Simulation summary

TlSe-type thallium indium diselenide, temperature: 600, doping: 19 | scattering in proportion to the density of states in r²SCAN with spin-orbit coupling | Seebeck coefficient with 10¹⁹ electrons per cm³ at 600 K, with scattering in proportion to the density of states: -245 μV/K | Seebeck coefficient with 10¹⁹ holes per cm³ at 600 K, with scattering in proportion to the density of states: 265 μV/K
Na-Ag-Bi compound Na2AgBi [Cmcm, #63], temperature: 600, doping: 19 | scattering in proportion to the density of states in r²SCAN with spin-orbit coupling | Seebeck coefficient with 10¹⁹ electrons per cm³ at 600 K, with scattering in proportion to the density of states: -197 μV/K | Seebeck coefficient with 10¹⁹ holes per cm³ at 600 K, with scattering in proportion to the density of states: 321 μV/K